Simulation summary

HSE06 gives Rb2KCu3Bi2 [R-3m] (remark: doubtful: it includes the strain energy of another functional's geometry) a formation energy per atom of -0.20 eV per atom. MACE-MPA-0 (machine-learned potential) gives CaCu3B [P-6m2] a formation energy per atom of 0.15 eV per atom. r²SCAN+rVV10 predicts that La2AsTe [R-3m] has a colour parameter L* of 59, a color coordinate a* of -6, a CIE b* of -3 and a CIELAB chroma of 7. SCAN+rVV10 gives the (010) CsLiCdO2 surface [P-1] (slab thickness = 11.2 Å) (remark: doubtful: it includes the strain energy of another functional's geometry) a surface energy per unit area of 0.69 J m⁻². r2SCAN predicts that V3C2 [Cmcm] has a mean ε2 over 800–2500 nm (interband only, no Drude term) of 43. r2SCAN predicts that Ti3W3Au2 [R32] has a formation energy per atom of -0.07 eV per atom. r2SCAN predicts that MnAu8In2 [C2/m] has a maximum integrated spin magnetization within an atomic sphere of 4.22 Bohr magnetons. r2SCAN predicts that a Ba contact to CdZnTe2(001) has an interface energy per unit area of -4.33 J m⁻². r2SCAN predicts that Mn2VS4 [P-1] has a 45 component of the elastic stiffness tensor in Voigt notation of -6.4 GPa, a 46 component of the elastic stiffness tensor in Voigt notation of 6.5 GPa and a 56 component of the elastic stiffness tensor in Voigt notation of 1.0 GPa. r²SCAN+rVV10 predicts that PbGdAgTe3 [P21/m] has a calculated smallest valence-to-conduction band separation at the same k-point of 1.29 eV and a calculated E_gap with SO coupling of 0.86 eV. r²SCAN+rVV10 gives Ba2YGaTe5 [Cmc21] a 44 component of the elastic stiffness tensor in Voigt notation of 11.1 GPa, a 55 component of the elastic stiffness tensor in Voigt notation of 31.6 GPa and a 66 component of the elastic stiffness tensor in Voigt notation of 20.4 GPa. r²SCAN+SOC predicts that electrons in Lu3ScO6 [R-3] has a Seebeck coefficient at 900 K and a carrier concentration of 1e+18 cm⁻³ of -547 μV/K, a Seebeck coefficient at 900 K and a carrier concentration of 1e+19 cm⁻³ of -350 μV/K, a Seebeck coefficient at 900 K and a carrier concentration of 1e+20 cm⁻³ of -166 μV/K and a Seebeck coefficient at 900 K and a carrier concentration of 1e+21 cm⁻³ of -45 μV/K.